{"formula": "orthorhombic MnNiGe", "xc": "r2SCAN", "shear elastic modulus [GPa]": 52, "Young modulus [GPa]": 136}
{"formula": "CdZn3Se4", "sg": "P-43m", "xc": "r²SCAN+rVV10", "shear elastic modulus [GPa]": 24, "Young modulus [GPa]": 64.5}
{"formula": "Ti2VIn", "sg": "Cmcm", "xc": "r2SCAN", "shear elastic modulus [GPa]": 58, "Young modulus [GPa]": 146}
{"formula": "BeScAlSnO6", "sg": "Pna21", "xc": "r2SCAN", "shear elastic modulus [GPa]": 80.2, "Young modulus [GPa]": 208}
{"formula": "Sn3TeS8", "sg": "R-3m", "xc": "r²SCAN+rVV10", "shear elastic modulus [GPa]": 20.0, "Young modulus [GPa]": 50.2, "Poisson's ratio ν": 0.25, "D_calc [g/cc]": 4.32, "modulus of hydrostatic compression [GPa]": 25.1, "Ranganathan–Ostoja-Starzewski anisotropy index": 4.6}
{"formula": "LaOTeSe2", "sg": "P4/nmm", "xc": "r2SCAN", "shear elastic modulus [GPa]": 29.3, "Young modulus [GPa]": 76.3, "Poisson's ratio ν": 0.30, "D_calc [g/cc]": 6.10, "modulus of hydrostatic compression [GPa]": 61.9, "Ranganathan–Ostoja-Starzewski anisotropy index": 1.0}
{"formula": "CaZrSb2", "sg": "R-3m", "xc": "r²SCAN+rVV10", "shear elastic modulus [GPa]": 34.4, "Young modulus [GPa]": 86.9, "Poisson's ratio ν": 0.26, "D_calc [g/cc]": 5.57, "modulus of hydrostatic compression [GPa]": 60.9, "Ranganathan–Ostoja-Starzewski anisotropy index": 1.7}
{"formula": "GdNiAl", "sg": "P-62m", "xc": "r2SCAN", "shear elastic modulus [GPa]": 38.5, "Young modulus [GPa]": 102, "Poisson's ratio ν": 0.32, "D_calc [g/cc]": 7.35, "modulus of hydrostatic compression [GPa]": 93.5, "Ranganathan–Ostoja-Starzewski anisotropy index": 0.65}
{"formula": "Rb2Pt3S4", "sg": "Fmmm", "xc": "r²SCAN+rVV10", "shear elastic modulus [GPa]": 12.0, "Young modulus [GPa]": 32.2, "Poisson's ratio ν": 0.34, "D_calc [g/cc]": 6.69, "modulus of hydrostatic compression [GPa]": 28.2, "Ranganathan–Ostoja-Starzewski anisotropy index": 1.5}
{"formula": "TlAgCd2Se4", "sg": "I-4", "xc": "r2SCAN", "shear elastic modulus [GPa]": 13, "Young modulus [GPa]": 37}
{"formula": "SrCr3Ti4O12", "sg": "Im-3", "xc": "r²SCAN+U", "shear elastic modulus [GPa]": 119, "Young modulus [GPa]": 303, "Poisson's ratio ν": 0.27, "D_calc [g/cc]": 4.91, "modulus of hydrostatic compression [GPa]": 218, "Ranganathan–Ostoja-Starzewski anisotropy index": 0.02}
{"formula": "half-Heusler LiInGe", "xc": "r2SCAN", "shear elastic modulus [GPa]": 41.5, "Young modulus [GPa]": 97.7, "Poisson's ratio ν": 0.18, "D_calc [g/cc]": 5.12, "modulus of hydrostatic compression [GPa]": 50.4, "Ranganathan–Ostoja-Starzewski anisotropy index": 0.07}
{"formula": "Li8La4TiNb7O28", "sg": "Pm", "xc": "r2SCAN", "shear elastic modulus [GPa]": 74, "Young modulus [GPa]": 185}
{"formula": "Rb3GaSb2", "sg": "Ibam", "xc": "r²SCAN+rVV10", "shear elastic modulus [GPa]": 8.3, "Young modulus [GPa]": 20.9, "Poisson's ratio ν": 0.26, "D_calc [g/cc]": 3.90, "modulus of hydrostatic compression [GPa]": 14.2, "Ranganathan–Ostoja-Starzewski anisotropy index": 0.54}
{"formula": "Au4In3Sn2Sb", "sg": "P3m1", "xc": "PBEsol", "shear elastic modulus [GPa]": 16, "Young modulus [GPa]": 45}
{"formula": "Mg5Au4Al4", "sg": "I4/m", "xc": "r2SCAN", "shear elastic modulus [GPa]": 31.5, "Young modulus [GPa]": 83.9, "Poisson's ratio ν": 0.33, "D_calc [g/cc]": 7.08, "modulus of hydrostatic compression [GPa]": 83.9, "Ranganathan–Ostoja-Starzewski anisotropy index": 0.31}